Simulation summary

Compound & Symmetry & Method & Remark & Result & lab value \\
\hline
glassy Si$_{0.51}$Al$_{0.38}$P$_{0.11}$O$_{1.865}$ & - & r2SCAN+rVV10 & a learned potential made the glass & density 2.53 g/cc & - \\
cubic CdS$_{4}$Sc$_{2}$ & Fd-3m, no. 227 & DFT-PBEsol & - & calculated VBM–CBM gap 0.8 eV & band gap = 2.3 eV (spinel) \\
HfTiCu3 & P4/nmm & DFT-r2SCAN & - & electric field gradient (EFG) V$_{zz}$ at hafnium nuclei 8.94 ×10²¹ V/m²; η$_{Q}$(Hf) 0.00; Hf quadrupolar coupling magnitude 729 MHz; highest pure quadrupole resonance frequency of hafnium 156 MHz; electric field gradient (EFG) V$_{zz}$ at titanium nuclei 2.16 ×10²¹ V/m²; η$_{Q}$(Ti) 0.00 & - \\
orthorhombic InLa$_{2}$NaS$_{5}$ & Cmc2$_{1}$, no. 36 & DFT-r2SCAN & - & energy above hull (E$_{hull}$) 38 meV per atom; cohesive energy E$_{c}$ 4.75 eV atom⁻¹; density 4.57 g/cc & - \\